## a-Be$_{0.6}$Hf$_{0.4}$O$_{1.4}$/Ge interface
r2SCAN results
remark: a learned potential made the glass; this method failed its lab check
gate dielectric density: 6.359 g/cm3
high-frequency dielectric constant of the insulator: 3.496

## a-Sr$_{0.6}$Si$_{0.4}$O$_{1.02}$N$_{0.25}$/GaN interface
r2SCAN results
remark: a learned potential made the glass
gate dielectric density: 3.828 g/cm3
high-frequency dielectric constant of the insulator: 3.045

## a-B$_{0.9}$Ti$_{0.1}$O$_{1.55}$/4H-SiC interface
r2SCAN results
remark: a learned potential made the glass
gate dielectric density: 1.670 g/cm3
high-frequency dielectric constant of the insulator: 2.120

## a-P$_2$Si$_2$O$_9$/GaN interface
r2SCAN results
remark: a learned potential made the glass
gate dielectric density: 2.057 g/cm3
high-frequency dielectric constant of the insulator: 2.039

## a-Nd$_{0.7}$Y$_{0.3}$O$_{1.5}$/4H-SiC interface
r2SCAN results
remark: a learned potential made the glass
gate dielectric density: 6.015 g/cm3
high-frequency dielectric constant of the insulator: 3.957

## a-Y$_{0.9}$La$_{0.1}$O$_{1.29}$N$_{0.14}$/SiGe interface
r2SCAN results
remark: a learned potential made the glass; this method failed its lab check
gate dielectric density: 4.965 g/cm3
high-frequency dielectric constant of the insulator: 4.044

## a-Zr$_{0.7}$La$_{0.3}$O$_{1.85}$/In$_2$AsP interface
r2SCAN results
remark: a learned potential made the glass; this method failed its lab check
gate dielectric density: 5.411 g/cm3
high-frequency dielectric constant of the insulator: 4.270

## a-Si$_2$Y$_2$O$_7$/InGaAs$_2$ interface
r2SCAN results
remark: a learned potential made the glass; this method failed its lab check
gate dielectric density: 3.715 g/cm3
high-frequency dielectric constant of the insulator: 2.924